Task: estimate the r2SCAN with HSE06 band edges result for a Mg(Li) center in cubic Li₃AlN₂ [Ia3̄, cubic] (at the defect's most favorable μ limit) (remark: further charges may be stable).
Answer: formation energy with Fermi level at valence band top (charge +1) -1.87 eV and formation energy with Fermi level at valence band top (charge 0) 2.21 eV

Task: estimate the r2SCAN with HSE06 band edges result for a Sb(Sn) center in hexagonal Er₃CuSnS₇ [P6₃, hexagonal].
Answer: unpaired electrons (charge +1) 0.00, unpaired electrons (charge 0) 1 and unpaired electrons (charge -1) 0.00

Task: estimate the r2SCAN shifted to the HSE06 gap result for orthorhombic Be₂AmSi₂O₇ [Pmn2₁, orthorhombic].
Answer: computed onset above band gap 1.39 eV, onset of direct absorption at 10 per μm 4.31 eV, direct absorption at 589 nm 0.00 per μm and efficiency of an ideal solar cell 0.5 μm thick by direct absorption 1.0 %

Task: estimate the r2SCAN+rVV10 result for orthorhombic ordered Hg₀.₅Zn₀.₅S [Pnma, orthorhombic].
Answer: field gradient Vzz (Zn) 2.24 ×10²¹ V/m², field gradient's asymmetry (Zn) 0.64, quadrupole coupling size (Zn) 6.61 MHz and highest NQR line (Zn) 1.86 MHz

Q: What does r2SCAN+rVV10 give for monoclinic C₇H₇ClCoN₂O₄ [C2/c, monoclinic]?
A: The vibrational free energy (50 K) is 187 meV/atom, the vibrational free energy (100 K) is 185 meV/atom, the vibrational free energy (200 K) is 179 meV/atom, the vibrational free energy (298 K) is 169 meV/atom, the vibrational free energy (600 K) is 116 meV/atom and the vibrational free energy (1000 K) is 7 meV/atom.

Task: estimate the r2SCAN+U result for triclinic SrV₃(BO₃)₄ [P1, triclinic].
Answer: volume 10.1 Å³ per atom

Q: What does r2SCAN meta-GGA give for monoclinic PtTe₅ [P2/m, monoclinic]?
A: The shear modulus is 23 GPa and the Young's modulus is 56 GPa.

Task: estimate the r2SCAN meta-GGA result for orthorhombic LaNiCuZn₂ [Imm2, orthorhombic].
Answer: electrons per atom (filled shells, La 5d) 2.6, band centre from the Fermi level (filled shells, La 5d) -2.38 eV, electrons per atom (filled shells, La 4f) 0.2, band centre from the Fermi level (filled shells, La 4f) -1.60 eV, electrons per atom (filled shells, Ni 3d) 9.0 and band centre from the Fermi level (filled shells, Ni 3d) -1.71 eV

Q: What does r2SCAN meta-GGA give for D019 Mn₃Ge?
A: The mean on site force constant (Mn) is 111 N/m and the mean on site force constant (Ge) is 125 N/m.

Task: estimate the r2SCAN meta-GGA result for tetragonal K₃AmF₈ [I4/mmm, tetragonal].
Answer: effective density of valence states at 300 K 7.8e+20 per cm³, distance to the next valence band of its spin 0.53 eV and distance to the valence top of the other spin 0.63 eV

Task: estimate the HSE06 with spin–orbit coupling result for electrons in Ca3Ta4O12F2 [R-3m].
Answer: Seebeck coefficient at 900 K (doping 1e+18 per cm³) -732 μV/K, Seebeck coefficient at 900 K (doping 1e+19 per cm³) -534 μV/K, Seebeck coefficient at 900 K (doping 1e+20 per cm³) -338 μV/K and Seebeck coefficient at 900 K (doping 1e+21 per cm³) -157 μV/K

Q: What does r2SCAN shifted to the HSE06 gap give for orthorhombic Li₂AgPS₄ [Pmn2₁, orthorhombic]?
A: The onset of direct absorption at 1 per μm is 3.81 eV, the computed onset above band gap is 0.15 eV, the onset of direct absorption at 10 per μm is 4.04 eV, the direct absorption at 589 nm is 0.00 per μm and the efficiency of an ideal solar cell 0.5 μm thick by direct absorption is 0.2 %.

Task: estimate the HSE06 hybrid DFT result for trigonal Rb₃CaZn₂F₉ [P3̄m1, trigonal].
Answer: computed least direct gap 7.35 eV and computed band gap with spin-orbit coupling 7.34 eV

Task: estimate the r2SCAN meta-GGA result for Ta₇₁N₂₉ glass (remark: a learned potential made the glass; some cells are partly ordered).
Answer: harmonic heat capacity (100 K) 0.102 J/(g K), harmonic heat capacity (150 K) 0.127 J/(g K), harmonic heat capacity (200 K) 0.143 J/(g K), harmonic heat capacity (250 K) 0.154 J/(g K), harmonic heat capacity (300 K) 0.162 J/(g K) and harmonic heat capacity (400 K) 0.172 J/(g K)

Q: What does HISS+SOC give for Zn3Ga2 [P-3m1]?
A: The density of states within about 0.2 eV of the Fermi level is 0.238 states/eV per atom.

Q: What does HSE06 with spin–orbit coupling give for holes in HgBeS2 [Pna21]?
A: The highest power factor over relaxation time (with a coefficient of at least 100 microvolt per K, 300 K) is 7.9 ×10¹⁰ W/(m K² s).

Task: estimate the r2SCAN meta-GGA result for cubic SiS₂ [I2₁3, cubic].
Answer: shear modulus 12 GPa and Young's modulus 28 GPa

Task: estimate the r2SCAN+rVV10 with HSE06 band edges result for a V(Cu) center in monoclinic CuAsO₄ [C2/m, monoclinic].
Answer: transition level above valence band (+3/+2) 0.40 eV, transition level below conduction band (+3/+2) 1.75 eV, transition level above valence band (+2/0) 0.82 eV and transition level below conduction band (+2/0) 1.33 eV

Task: estimate the MS-PBEl result for tetragonal Ti₂RhNi [P4/mmm, tetragonal].
Answer: volume 14.1 Å³ per atom

Q: What does r2SCAN meta-GGA give for the (11-20) surface of SrCaLaIn5As6 [P3m1] (remark: on (11−20), N next to Ca and La, H to As and Ca)?
A: The barrier to splitting adsorbed NH3 in r2SCAN is 0.81 eV and the transition-state energy for splitting NH3 in r2SCAN is -0.28 eV.

Task: estimate the r2SCAN meta-GGA result for monoclinic Sc₃PdGe₃ [C2/m, monoclinic].
Answer: nearest neighbours (Ge–Ge) 2.45 Å, nearest neighbours (Pd–Ge) 2.45 Å and nearest neighbours (Sc–Ge) 2.78 Å

Q: What does HSE06 with spin–orbit coupling give for Ir6Sn5B2 [P-62m]?
A: The undoped Seebeck coefficient (a, 300 K) is -2 μV/K, the undoped Seebeck coefficient (a, 600 K) is 2 μV/K, the undoped Seebeck coefficient (a, 900 K) is 4 μV/K, the undoped Seebeck coefficient (c, 300 K) is 0 μV/K, the undoped Seebeck coefficient (c, 600 K) is 3 μV/K and the undoped Seebeck coefficient (c, 900 K) is 8 μV/K.

Q: What does HSE06 hybrid DFT give for a neutral Nᵢ center in tetragonal Au₅SiSb [P4/mmm, tetragonal] (28 atoms per supercell, pure elements as reference) (remark: doubtful: it includes the strain energy of another functional's geometry)?
A: The formation energy is 2.98 eV.

Task: estimate the r2SCAN meta-GGA result for monoclinic Y₃Ni₂Zn₄ [C2/m, monoclinic].
Answer: volume 18.9 Å³ per atom

Q: What does rVV10 give for monoclinic C₉H₄IN₃S₂ [P2₁/c, monoclinic] (remark: doubtful: it relaxed to a cell whose proportions differ from the given one's by over 8%; without LO-TO splitting)?
A: The highest zone-center phonon frequency is 3147 cm⁻¹.

Task: estimate the r2SCAN meta-GGA result for tetragonal MnCu₃ [I4/mmm, tetragonal].
Answer: field gradient Vzz (Mn) 0.69 ×10²¹ V/m², field gradient's asymmetry (Mn) 0.00, quadrupole coupling size (Mn) 5.53 MHz and highest NQR line (Mn) 1.66 MHz

Task: estimate the MACE-MPA-0 (machine-learned potential) result for orthorhombic Mo₂TiSi₃ [Amm2, orthorhombic] (+1.5% uniaxial deformation along [010]).
Answer: lowest optical phonon at the zone centre (negative if imaginary) 102.7 cm⁻¹

Q: What does HSE06 hybrid DFT give for gordonite (MgAl₂(PO₄)₂(OH)₂·8H₂O)?
A: The electronic permittivity is 2.34, the refractive index is 1.53, the birefringence is 0.024, the reflectance below the gap is 0.044 and the electronic polarisability is 24.3 Å³ per formula unit.
Experiment gives it a refractive index of 1.543 (gordonite, at 589 nm).

Q: What does r2SCAN+rVV10 give for orthorhombic Hg(IO₃)₂ [Pca2₁, orthorhombic]?
A: The density is 6.70 g/cm³, the energy above competing phases is -77 meV/atom and the cohesive energy is 2.71 eV/atom.

Q: What does HSE06 with spin–orbit coupling give for CuInSnS4 [Imma]?
A: The undoped Seebeck coefficient (900 K) is -411 μV/K.

Task: estimate the r2SCAN+DMFT at 600 K with a fixed double counting, paramagnetic result for Ni2VSi [P63/mmc] (double counting: fixed, bands: r2scan, kelvin: 600).
Answer: paramagnet's gap by DMFT 0.0 eV, mass enhancement by DMFT 1.34, electronic heat capacity coefficient γ by DMFT, per formula unit 10.7 mJ/(mol K²), paramagnet's largest lasting local moment along one axis by DMFT 0.35 μB and largest instantaneous local moment along one axis by DMFT 1.93 μB

Task: estimate the r2SCAN meta-GGA result for glassy Fe₅₀Co₃₁W₉B₁₀ (remark: a learned potential made the glass; some cells are partly ordered).
Answer: harmonic heat capacity (500 K) 0.373 J/(g K) and harmonic heat capacity (600 K) 0.378 J/(g K)